Computed values

Within r2SCAN+rVV10, Ba2(CN2)Cl2 in C2/m (at 300 K) is found to have a lattice thermal conductivity within one 100 nm grain (c) of 2.1 W/(m K).
Within r²SCAN, La$_{2}$O$_{2}$(SeO$_{4}$) in C2/c, #15 (at 600 K) is found to have a lattice thermal conductivity within one 100 nm grain (a) of 1.3 W/(m K), a lattice thermal conductivity within one 100 nm grain (b) of 2.0 W/(m K) and a lattice thermal conductivity within one 100 nm grain (c) of 2.1 W/(m K).
Within r²SCAN, ScAlTeO6 in P-31c (at 300 K) is found to have a lattice thermal conductivity within one 100 nm grain (a) of 8.9 W/(m K), a lattice thermal conductivity within one 100 nm grain (b) of 8.9 W/(m K) and a lattice thermal conductivity within one 100 nm grain (c) of 6.5 W/(m K).
Within r²SCAN, AuInS2 in P63/mmc (at 600 K) is found to have a lattice thermal conductivity within one 100 nm grain (a) of 1.8 W/(m K), a lattice thermal conductivity within one 100 nm grain (b) of 1.8 W/(m K) and a lattice thermal conductivity within one 100 nm grain (c) of 4.2 W/(m K).
nickel(II) metavanadate (NiV$_{2}$O$_{6}$) in C2/m, #12 (at 300 K) was studied in r2SCAN+U, where its lattice thermal conductivity within one 100 nm grain (a) equals 3.9 W/(m K), its lattice thermal conductivity within one 100 nm grain (b) equals 5.7 W/(m K) and its lattice thermal conductivity within one 100 nm grain (c) equals 3.5 W/(m K).
ZnTiTeO$_{6}$ in P-31c, #163 (at 300 K) was studied in r²SCAN, where its lattice thermal conductivity within one 100 nm grain (a) equals 3.0 W/(m K), its lattice thermal conductivity within one 100 nm grain (b) equals 3.0 W/(m K) and its lattice thermal conductivity within one 100 nm grain (c) equals 2.4 W/(m K).
La$_{3}$FeGaS$_{7}$ in P6$_{3}$, #173 (at 300 K) was studied in r²SCAN, where its lattice thermal conductivity within one 100 nm grain (a) equals 0.61 W/(m K), its lattice thermal conductivity within one 100 nm grain (b) equals 0.61 W/(m K) and its lattice thermal conductivity within one 100 nm grain (c) equals 0.99 W/(m K).
BaSb in P-6m2, #187 (at 300 K) was studied in r2SCAN+rVV10, where its lattice thermal conductivity within one 100 nm grain (a) equals 1.6 W/(m K), its lattice thermal conductivity within one 100 nm grain (b) equals 1.6 W/(m K) and its lattice thermal conductivity within one 100 nm grain (c) equals 1.3 W/(m K).
Within r²SCAN, Cu$_{2}$ZnSiSe$_{3}$S in Cm, #8 (at 300 K) is found to have a lattice thermal conductivity within one 100 nm grain (a) of 2.4 W/(m K), a lattice thermal conductivity within one 100 nm grain (b) of 2.3 W/(m K) and a lattice thermal conductivity within one 100 nm grain (c) of 2.1 W/(m K).
LaMg$_{2}$ZnP$_{3}$ in P6$_{3}$/mmc, #194 (at 600 K) was studied in r²SCAN, where its lattice thermal conductivity within one 100 nm grain (a) equals 3.7 W/(m K), its lattice thermal conductivity within one 100 nm grain (b) equals 3.7 W/(m K) and its lattice thermal conductivity within one 100 nm grain (c) equals 1.1 W/(m K).
tetragonal double perovskite Cs$_{2}$AgAuCl$_{6}$ (at 300 K) was studied in r2SCAN+rVV10, where its lattice thermal conductivity within one 100 nm grain (a) equals 0.50 W/(m K), its lattice thermal conductivity within one 100 nm grain (b) equals 0.50 W/(m K) and its lattice thermal conductivity within one 100 nm grain (c) equals 0.39 W/(m K).
BaCaMn$_{2}$O$_{5}$ in P4/mmm, #123 (at 600 K) was studied in r2SCAN+U, where its lattice thermal conductivity within one 100 nm grain (a) equals 4.2 W/(m K), its lattice thermal conductivity within one 100 nm grain (b) equals 4.2 W/(m K) and its lattice thermal conductivity within one 100 nm grain (c) equals 2.1 W/(m K).
Within r2SCAN+rVV10, GaAl2Sb3 in Cc (at 600 K) is found to have a lattice thermal conductivity within one 100 nm grain (a) of 5.4 W/(m K), a lattice thermal conductivity within one 100 nm grain (b) of 5.0 W/(m K) and a lattice thermal conductivity within one 100 nm grain (c) of 5.3 W/(m K).
ZrV2Se4 in Cm (at 300 K) was studied in r²SCAN, where its lattice thermal conductivity within one 100 nm grain (a) equals 2.9 W/(m K), its lattice thermal conductivity within one 100 nm grain (b) equals 4.5 W/(m K) and its lattice thermal conductivity within one 100 nm grain (c) equals 2.7 W/(m K).
Ca$_{2}$ZnPN in P2$_{1}$/m, #11 (at 300 K) was studied in r²SCAN, where its lattice thermal conductivity within one 100 nm grain (a) equals 3.4 W/(m K), its lattice thermal conductivity within one 100 nm grain (b) equals 4.7 W/(m K) and its lattice thermal conductivity within one 100 nm grain (c) equals 2.2 W/(m K).
Within r2SCAN+rVV10, Ba$_{2}$YSe$_{3}$ in C2/m, #12 (at 300 K) (remark: metallic, and in good metals electrons carry most of the heat; the lattice part leaves out scattering by electrons, so may be too high) is found to have a lattice thermal conductivity within one 100 nm grain (a) of 3.8 W/(m K), a lattice thermal conductivity within one 100 nm grain (b) of 3.4 W/(m K) and a lattice thermal conductivity within one 100 nm grain (c) of 3.6 W/(m K).